Calculated properties

r2SCAN predicts that tetragonal AcRu2Si2 (I4/mmm) has a field gradient Vzz (Si) of 3.42 ×10²¹ V/m² and a field gradient's asymmetry (Si) of 0.00. r2SCAN predicts that ZnMnSnSe4 (Imma) has a field gradient Vzz (Zn) of -2.31 ×10²¹ V/m², a field gradient's asymmetry (Zn) of 0.93, a quadrupole coupling size (Zn) of 6.81 MHz, a highest NQR line (Zn) of 1.82 MHz, a field gradient Vzz (Mn) of 1.17 ×10²¹ V/m² and a field gradient's asymmetry (Mn) of 0.44. r2SCAN predicts that cubic Cr4FeNiS8 (F-43m) has a field gradient Vzz (Ni) of -13.9 ×10²¹ V/m², a field gradient's asymmetry (Ni) of 0.00, a quadrupole coupling size (Ni) of 54.3 MHz, a highest NQR line (Ni) of 27.2 MHz, a field gradient Vzz (Fe) of 1.78 ×10²¹ V/m² and a field gradient's asymmetry (Fe) of 0.00. r2SCAN predicts that Sr8AgZn2 (C2/m) has a field gradient Vzz (Ag) of 4.19 ×10²¹ V/m², a field gradient's asymmetry (Ag) of 0.36, a field gradient Vzz (Zn) of -1.83 ×10²¹ V/m², a field gradient's asymmetry (Zn) of 0.59, a quadrupole coupling size (Zn) of 5.39 MHz and a highest NQR line (Zn) of 1.53 MHz.